Computed values

compound	symmetry	method	result
ScSn3Si4	#221	GGA-PBE	volume of the conventional unit cell (8 atoms) 178.5 Å³; volume per atom 22.31 Å³
face-centered cubic elemental magnesium	-	GGA-PBEsol	volume of the conventional unit cell 90.57 Å³; number of atoms in the cell 4
BaW3N6	#193	r2SCAN+rVV10	volume of the conventional unit cell (Z = 2) 296.6 Å³
Sc2S2BrI	Pmm2	PET-OMat-S+D3(BJ) (machine-learned potential)	volume of the conventional unit cell (6 atoms) 159.2 Å³
MgV2Rh3	#123	PET-OMat-S (machine-learned potential)	volume of the conventional unit cell (Z = 1) 85.97 Å³; volume per atom 14.33 Å³
BaHgSe2	#26	HSEsol	volume of the conventional unit cell 487.4 Å³; number of atoms in the cell 16; volume per atom 30.46 Å³
GeSi3	#156	GGA-PBEsol	volume of the conventional unit cell 247.3 Å³; number of formula units Z 3
KRbTiBrCl5	#44	r²SCAN	volume of the conventional unit cell (Z = 2) 501.1 Å³
MoSTe	#164	SevenNet-0+D3(BJ) (machine-learned potential)	volume of the conventional unit cell (6 atoms) 120.2 Å³
Sr3CrO5	#130	r2SCAN+U	volume of the conventional unit cell 551.9 Å³; number of formula units Z 4
LiPtIn2	#225	r2SCAN+rVV10	volume of the conventional unit cell (16 atoms) 276.3 Å³
M-fergusonite lutetium orthoniobate	-	GGA-PBEsol	volume of the conventional unit cell 280.0 Å³; number of formula units Z 4
TiReTe4	#59	r2SCAN+rVV10	volume of the conventional unit cell (12 atoms) 313.7 Å³; volume per atom 26.14 Å³
Nb2AuSn	#139	r²SCAN	volume of the conventional unit cell 146.2 Å³; number of atoms in the cell 8; volume per atom 18.27 Å³
Pb5Ge2S5Se2	#160	MACE-MPA-0 (machine-learned potential)	volume of the conventional unit cell (hexagonal axes) 1089 Å³; number of atoms in the cell 42
NbW	#221	GGA-PBE	volume of the conventional unit cell 34.01 Å³; number of formula units Z 1